First-principles data

Task: estimate the r2SCAN+rVV10 result for monoclinic Tl2TiBr6 [P21/c].
Answer: energy above the convex hull 0.0 meV per atom, cohesive energy 3.27 eV per atom, D_calc 5.78 g cm⁻³ and SOC-corrected formation energy -1.171 eV per atom

Q: What does r2SCAN+rVV10 give for orthorhombic Cs2ZrP2 [Ibam]?
A: The energy above the convex hull is 15 meV per atom, the cohesive energy is 3.81 eV per atom and the D_calc is 3.74 g cm⁻³.

Task: estimate the r2SCAN+rVV10 result for ScH2Cl3 [P63/mmc].
Answer: energy above the convex hull 62 meV per atom, cohesive energy 3.75 eV per atom and D_calc 1.89 g cm⁻³

Task: estimate the r2SCAN meta-GGA result for orthorhombic NpO(PO4) [Pnma].
Answer: energy above the convex hull 35 meV per atom, cohesive energy 5.99 eV per atom, D_calc 5.59 g cm⁻³ and SOC-corrected formation energy -2.874 eV per atom

Task: estimate the r2SCAN+rVV10 result for orthorhombic C7H14Cl2O3 [Pmn21].
Answer: energy above the convex hull 187 meV per atom, cohesive energy 4.15 eV per atom and D_calc 1.45 g cm⁻³

Task: estimate the r2SCAN+U result for Ni3Se4O10Cl2 [C2/m].
Answer: energy above the convex hull 0.0 meV per atom and D_calc 4.32 g cm⁻³

Task: estimate the r2SCAN+rVV10 result for monoclinic Rb6Au2BrCl3 [C2/m].
Answer: energy above the convex hull 46 meV per atom, cohesive energy 3.02 eV per atom, D_calc 4.03 g cm⁻³ and SOC-corrected formation energy -1.489 eV per atom

Task: estimate the r2SCAN meta-GGA result for tetragonal Ca4Ti3O10 [I4/mmm].
Answer: energy above the convex hull 51 meV per atom, cohesive energy 6.36 eV per atom and D_calc 3.83 g cm⁻³

Task: estimate the r2SCAN meta-GGA result for BaNd2In2O7 [P42/mnm] (remark: 4f levels left out).
Answer: energy above the convex hull 0.0 meV per atom and D_calc 7.10 g cm⁻³

Q: What does r2SCAN+U give for Ba3UHf2O9 [P-3m1]?
A: The energy above the convex hull is 20 meV per atom and the D_calc is 8.17 g cm⁻³.

Task: estimate the r2SCAN+rVV10 result for monoclinic CsEr5S8 [C2/m] (remark: 4f levels left out).
Answer: energy above the convex hull 14 meV per atom and D_calc 5.59 g cm⁻³

As measured, ScPO4 (tetragonal, I41/amd) has a density of 3.7 g/cm³.
Q: What does r2SCAN meta-GGA give for ScPO4 [P6422]?
A: The energy above the convex hull is 156 meV per atom, the cohesive energy is 6.14 eV per atom and the D_calc is 2.17 g cm⁻³.

Task: estimate the r2SCAN+U result for monoclinic Ba2CeUO6 [C2/m].
Answer: energy above the convex hull 0.0 meV per atom and D_calc 7.14 g cm⁻³

Task: estimate the r2SCAN+rVV10 result for C8H18BrNO2SZn [P-1].
Answer: energy above the convex hull 166 meV per atom, cohesive energy 4.07 eV per atom and D_calc 1.68 g cm⁻³

Task: estimate the r2SCAN meta-GGA result for tetragonal Bi2InO4Br [P4/mmm].
Answer: energy above the convex hull 18 meV per atom, cohesive energy 3.91 eV per atom, D_calc 8.31 g cm⁻³ and SOC-corrected formation energy -1.343 eV per atom

Q: What does r2SCAN+rVV10 give for orthorhombic CFC-13 [Cmc21]?
A: The energy above the convex hull is 19 meV per atom, the cohesive energy is 3.92 eV per atom and the D_calc is 2.28 g cm⁻³.